First-principles data

Crystal, Symmetry, Theory, Result
NiV2F12, R-3, r2SCAN+U, volume of the conventional unit cell (hexagonal axes) 562.0 Å³; number of atoms in the cell 45
In3As2Sb, Imm2, MACE-MPA-0 (machine-learned potential), volume of the conventional unit cell (Z = 2) 381.3 Å³; volume per atom 31.77 Å³
SrPdS2O, Cmcm, PBEsol, volume of the conventional unit cell (Z = 4) 361.4 Å³
HfSSe, P3m1, PBE+D3(BJ), volume of the conventional unit cell 68.55 Å³; number of formula units Z 1
NiPtSi, Pnma, r²SCAN, volume of the conventional unit cell (Z = 4) 151.1 Å³; volume per atom 12.59 Å³
FePd, P4/nmm, r²SCAN, volume of the conventional unit cell (4 atoms) 54.92 Å³
In5AgS8, F-43m, LDA, volume of the conventional unit cell 1238 Å³; number of formula units Z 4
Sb2Ga2S5Se, C2, r²SCAN, volume of the conventional unit cell (20 atoms) 522.2 Å³